First-principles data

CaIr2O6 (Pnma), (110) slab, O-terminated, with O, O and O beneath by r2SCAN → WF 5.81 eV
FeCo5 (P-3m1), (10-10) slab, 10.2 Å slab by r2SCAN (remark: doubtful: the cells may differ in a second way, such as a distortion that only some of them made, so their differences needn't come from the stated change) → WF 4.65 eV
ZnVSF5 (P-1), (100) slab, F-terminated, with S beneath by r2SCAN → WF 5.85 eV
Au2Cu3InSn6 (P-3m1), (10-10) slab, 7.4 Å slab by HSE12 → WF 4.50 eV
Ru3Ni (P-6m2), (11-20) surface, 8.0 Å film by r2SCAN → WF 4.43 eV
Sr2IrO4 (I41/acd), (103) slab, terminated by SrO (out of Sr2IrO2), with O, SrIrO (out of Sr2IrO2), O, O, Sr2IrO2, O, O, Sr2IrO2 and O beneath by r2SCAN → WF 3.21 eV
Nb5GaSb2 (I4/mcm), (101) slab, Nb-terminated, with Sb beneath by r2SCAN → WF 4.07 eV
ScZr2Ni2 (P4/mbm), (100) slab, 14.5 Å slab by HSE06 → WF 3.81 eV
TcNi2 (Immm), (013) slab, NM calculation by r2SCAN → WF 5.11 eV
BaFe2Al9 (P6/mmm), (10-10) slab, terminated by 2 Al, with Fe beneath by r2SCAN → WF 4.20 eV
Pd5GaP (P4/mmm), (001) slab, PdGa-terminated, with 2 Pd beneath by r2SCAN → WF 4.44 eV
Ti6CN2O3 (C2/m), (100) slab, 12.8 Å slab by PBEsol → WF 2.37 eV
Mn5Si (C2/m), (010) surface by r2SCAN → WF 4.40 eV
FeIr3 (Pm-3m), (221) surface by r2SCAN → WF 4.99 eV
KSr3Ti2Ta2O12 (P4/mmm), (001) slab, alt. termination by r2SCAN → WF 1.21 eV
Ru3Al2Ge (P-3m1), (10-10) slab by r2SCAN → WF 4.54 eV
Cd4FeOSe4 (I-4), (100) surface, 9.1 Å film by r2SCAN → WF 5.03 eV
BaAuGa (P213), (100) slab by r2SCAN → WF 2.75 eV
Sc4RhPd2Au (R-3m), (10-10) slab, 5.3 Å slab by HSE06 → WF 3.34 eV
O3-CoO2, nanosheet, 2-layer-thick film by rVV10 → WF 7.83 eV
Zr3Ag5, (110)-oriented film, thickness ~7 Å, Mg replacing the outermost Ag atoms by optB88-vdW → WF 3.51 eV
CaAu4Sn12 (Im-3), (110) surface by r2SCAN → WF 4.51 eV
Zr7N8 (P-1), (120) slab by PBEsol → WF 2.61 eV
HfRuIrGa (F-43m), (100) surface, ending in RuIr over HfGa by r2SCAN → WF 4.24 eV